First-principles data

| crystal | space group | theory | remark | net magnetisation [μB per formula unit] |
|---|---|---|---|---|
| Th₃PaSb₅ | #193 | r²SCAN+rVV10 | - | 1.13 |
| ScZr₂C₃ | #164 | r2SCAN meta-GGA | - | 0.00 |
| Cu₂MgIn₂S₅ | #21 | r2SCAN meta-GGA | - | 0.00 |
| potassium tetrafluoroborate | #230 | r2SCAN meta-GGA | - | 0.00 |
| Co3CuGe4 | Pm | r2SCAN meta-GGA | the magnetic order is undecided | 0.00 |
| Cs₃SbS₃ | #198 | r²SCAN+rVV10 | - | 0.00 |
| monoclinic CuO | C2/c | BLYP | - | 0.00 |
| Zr₅Si₄ | #193 | r2SCAN meta-GGA | - | 0.00 |